First-principles data

* β-cadmium oxalate, hole carriers: HSE06+SOC Seebeck coefficient at 300 K (doping 1e+18 per cm³) 722 μV/K, Seebeck coefficient at 300 K (doping 1e+19 per cm³) 524 μV/K, Seebeck coefficient at 300 K (doping 1e+20 per cm³) 326 μV/K, Seebeck coefficient at 300 K (doping 1e+21 per cm³) 136 μV/K
* DyCuSn in P63/mmc, hole carriers: r²SCAN+SOC (remark: The undoped crystal's own electrons and holes change the coefficient by 10 μV/K or more up to 10²¹ per cm³ at 300 K, up to 10²¹ at 600 K and up to 10²¹ at 900 K, and the second set's often at heavier doping and lower temperature too. Those values, of which some even have their sign reversed, hang on the overlap, and on giving electrons and holes the same relaxation time. r2SCAN can close a real gap. In the DFT code and without spin-orbit coupling, HSE06 gives these bands no gap) Seebeck coefficient at 300 K (doping 1e+18 per cm³) -3 μV/K, Seebeck coefficient at 300 K (doping 1e+19 per cm³) -3 μV/K, Seebeck coefficient at 300 K (doping 1e+20 per cm³) -3 μV/K, Seebeck coefficient at 300 K (doping 1e+21 per cm³) -4 μV/K
* Rb2(N3)I in P4/mbm, hole carriers: r²SCAN+SOC Seebeck coefficient at 300 K (doping 1e+18 per cm³) 669 μV/K, Seebeck coefficient at 300 K (doping 1e+19 per cm³) 472 μV/K, Seebeck coefficient at 300 K (doping 1e+20 per cm³) 285 μV/K, Seebeck coefficient at 300 K (doping 1e+21 per cm³) 141 μV/K
* K2P2S6 in Immm, conduction electrons: r²SCAN+SOC Seebeck coefficient at 300 K (doping 1e+18 per cm³) -566 μV/K, Seebeck coefficient at 300 K (doping 1e+19 per cm³) -369 μV/K, Seebeck coefficient at 300 K (doping 1e+20 per cm³) -185 μV/K, Seebeck coefficient at 300 K (doping 1e+21 per cm³) -46 μV/K
* r-boron monosulfide in R-3m, conduction electrons: r²SCAN+SOC Seebeck coefficient at 300 K (doping 1e+18 per cm³) -650 μV/K, Seebeck coefficient at 300 K (doping 1e+19 per cm³) -452 μV/K, Seebeck coefficient at 300 K (doping 1e+20 per cm³) -259 μV/K, Seebeck coefficient at 300 K (doping 1e+21 per cm³) -88 μV/K
* cubic BaBiO3 in Fm-3m, electrons: HSE06+SOC Seebeck coefficient at 300 K (doping 1e+18 per cm³) -367 μV/K, Seebeck coefficient at 300 K (doping 1e+19 per cm³) -218 μV/K, Seebeck coefficient at 300 K (doping 1e+20 per cm³) -71 μV/K
* lithium hexafluoroniobate in R-3, hole carriers: HSE06+SOC (remark: The holes are so heavy that they may hop rather than move in bands, which the calculation assumes) Seebeck coefficient at 300 K (doping 1e+18 per cm³) 879 μV/K, Seebeck coefficient at 300 K (doping 1e+19 per cm³) 681 μV/K, Seebeck coefficient at 300 K (doping 1e+20 per cm³) 482 μV/K, Seebeck coefficient at 300 K (doping 1e+21 per cm³) 284 μV/K
* Pd3PtS4 in P42/m, hole carriers: r²SCAN+SOC (remark: The undoped crystal's own electrons and holes change the coefficient by 10 μV/K or more up to 10¹⁹ per cm³ at 300 K, up to 10²⁰ at 600 K and up to 10²⁰ at 900 K, and the second set's often at heavier doping and lower temperature too. Those values, of which some even have their sign reversed, hang on the gap, and on giving electrons and holes the same relaxation time. r2SCAN usually makes a gap too narrow. HSE06 gives these bands a gap of 0.76 eV) Seebeck coefficient at 300 K (doping 1e+18 per cm³) 29 μV/K, Seebeck coefficient at 300 K (doping 1e+19 per cm³) 178 μV/K, Seebeck coefficient at 300 K (doping 1e+20 per cm³) 204 μV/K, Seebeck coefficient at 300 K (doping 1e+21 per cm³) 53 μV/K